First-principles data

Q: What does DFT (r2SCAN) give for ZrIn3 [I4/mmm]?
A: The cell volume (8 atoms) is 179.0 Å³.

Q: What does DFT-PBEsol give for LuIr3B2 [P6/mmm]?
A: The unit cell volume (Z = 1) is 78.09 Å³.

Task: estimate the r2SCAN+rVV10 result for InSe [Pnnm].
Answer: unit cell volume (Z = 4) 210.3 Å³ and volume per atom 26.29 Å³

Task: estimate the DFT (r2SCAN) result for Ca2MgO3 [#71].
Answer: unit cell volume 148.2 Å³ and number of atoms in the cell 12

Q: What does DFT (r2SCAN) give for BiCd2O2(PO4) [Cc]?
A: The unit cell volume (Z = 16) is 2222 Å³.

Q: What does HSE12 give for CuAgGaAlO4 [#82]?
A: The unit cell volume (Z = 2) is 196.2 Å³.

Q: What does DFT-PBEsol give for Mg2ZnCd2S5 [#44]?
A: The volume of the conventional unit cell is 452.8 Å³ and the number of formula units Z is 2.

Task: estimate the DFT-PBE result for Na3CaYSe4 [#215].
Answer: conventional cell volume (Z = 1) 282.2 Å³